CuGaO2 (Pna21) / DFT (r2SCAN) / isochoric specific heat capacity (298 K): 0.482 kJ/(kg K)
IrAgSr2O6 (P-1, triclinic) / DFT (r2SCAN) / formation energy: -1.7 eV atom⁻¹
Ge5Se7 (C2/m) / DFT (LDA) (remark: doubtful: it includes the strain energy of another functional's geometry) / formation energy: -0.2 eV atom⁻¹
Pd5Mg (Cmmm, orthorhombic) / DFT (r2SCAN) / imaginary dielectric function ε2 (interband only) at 0.5 eV: 92 / imaginary dielectric function ε2 (interband only) at 0.75 eV: 56 / imaginary dielectric function ε2 (interband only) at 1 eV: 50 / imaginary dielectric function ε2 (interband only) at 1.25 eV: 35 / imaginary dielectric function ε2 (interband only) at 1.5 eV: 27 / imaginary dielectric function ε2 (interband only) at 2 eV: 17
Ag2CaBa2S4 (C2/m, monoclinic) / r²SCAN+rVV10 / mean on-site interatomic force constant (IFC) for Ag: 53 N/m / mean on-site interatomic force constant (IFC) for Ba: 72 N/m / mean on-site interatomic force constant (IFC) for Ca: 76 N/m / mean on-site interatomic force constant (IFC) for S: 83 N/m
BeTe(110) [F-43m]/MgSiAs2(110) [I-42d] interface / r²SCAN+rVV10 with dielectric-dependent hybrid r²SCAN band edges (remark: this method missed its lab check) / VBO (BeTe relative to MgSiAs2): 0.19 eV / CBO (BeTe relative to MgSiAs2): 0.94 eV
CuEr2KSe4 (Cmcm, orthorhombic) / DFT (r2SCAN) / elastic modulus c44: 21.8 GPa / elastic modulus c55: 27.9 GPa / elastic modulus c66: 41.0 GPa
K6TeO6 (R-3, rhombohedral) / r²SCAN shifted to the HSE06 gap / ordinary refractive index at 589 nm: 1.71 / RI at 589 nm (along c): 1.74